Simulation summary

Within r2SCAN+rVV10, chalcopyrite CdSiSb2 is found to have a highest principal lattice thermal conductivity (LTC) at 300 K from an r2SCAN phonon BTE calculation of 6.07 W/m-K. chalcopyrite MgSnAs2 (I-42d) was studied in DFT-r2SCAN, where its highest principal lattice thermal conductivity (LTC) at 300 K from an r2SCAN phonon BTE calculation equals 14.47 W/m-K and its lattice thermal conductivity enhancement on isotopic purification at 300 K (r2SCAN) equals 2.0 %. spinel CdRh2O4 was studied in DFT-r2SCAN, where its highest principal lattice thermal conductivity (LTC) at 300 K from an r2SCAN phonon BTE calculation equals 25.14 W/m-K and its lattice thermal conductivity enhancement on isotopic purification at 300 K (r2SCAN) equals 1.23 %. Cu3SnP7 (P21/m) (temperature: 300) was studied in DFT-r2SCAN, where its highest principal lattice thermal conductivity (LTC) at 300 K from an r2SCAN phonon BTE calculation equals 3.62 W/m-K, its isotopically pure average lattice thermal conductivity at 300 K (r2SCAN, BTE) equals 3.00 W/m-K, its four-phonon scattering fraction for heat-carrying modes at 300 K from the Boltzmann transport equation with r2SCAN equals 11.8 %, its mean free path above which phonons carry half of the heat at 300 K (Boltzmann transport, r²SCAN) equals 30.1 nm, its BTE-calculated LTC along the a axis at 300 K using r2SCAN equals 3.02 W/m-K and its phonon thermal conductivity along b at 300 K from r²SCAN Boltzmann transport calculations equals 2.85 W/m-K. Sr3ThSe7 (Imm2) was studied in r2SCAN+rVV10, where its highest principal lattice thermal conductivity (LTC) at 300 K from an r2SCAN phonon BTE calculation equals 1.39 W/m-K. Within r2SCAN+rVV10, Pt7I8Br6 (Cmce) (temperature: 300) is found to have a highest principal lattice thermal conductivity (LTC) at 300 K from an r2SCAN phonon BTE calculation of 0.40 W/m-K, an isotopically pure average lattice thermal conductivity at 300 K (r2SCAN, BTE) of 0.37 W/m-K, a four-phonon scattering fraction for heat-carrying modes at 300 K from the Boltzmann transport equation with r2SCAN of 8.2 %, a mean free path above which phonons carry half of the heat at 300 K (Boltzmann transport, r²SCAN) of 24.7 nm, a phonon thermal conductivity along b at 300 K from r²SCAN Boltzmann transport calculations of 0.33 W/m-K and a c-axis lattice thermal conductivity at 300 K from the Boltzmann transport equation with r2SCAN of 0.40 W/m-K. Within DFT-r2SCAN, Ag2V2Te3 (P6_3/mmc) (temperature: 300) (remark: without scattering by spins) is found to have a highest principal lattice thermal conductivity (LTC) at 300 K from an r2SCAN phonon BTE calculation of 0.78 W/m-K, an isotopically pure average lattice thermal conductivity at 300 K (r2SCAN, BTE) of 0.74 W/m-K, a BTE-calculated LTC along the a axis at 300 K using r2SCAN of 0.72 W/m-K, a phonon thermal conductivity along b at 300 K from r²SCAN Boltzmann transport calculations of 0.72 W/m-K and a c-axis lattice thermal conductivity at 300 K from the Boltzmann transport equation with r2SCAN of 0.78 W/m-K. Within DFT-r2SCAN, HfPtSi (F-43m) (temperature: 300) is found to have a highest principal lattice thermal conductivity (LTC) at 300 K from an r2SCAN phonon BTE calculation of 22.87 W/m-K, an isotopically pure average lattice thermal conductivity at 300 K (r2SCAN, BTE) of 23.53 W/m-K, a four-phonon scattering fraction for heat-carrying modes at 300 K from the Boltzmann transport equation with r2SCAN of 6.2 %, a mean free path above which phonons carry half of the heat at 300 K (Boltzmann transport, r²SCAN) of 103.7 nm, a BTE-calculated LTC along the a axis at 300 K using r2SCAN of 22.87 W/m-K and a phonon thermal conductivity along b at 300 K from r²SCAN Boltzmann transport calculations of 22.87 W/m-K. La3GaO6 (Cmc21) was studied in DFT-r2SCAN, where its highest principal lattice thermal conductivity (LTC) at 300 K from an r2SCAN phonon BTE calculation equals 4.19 W/m-K.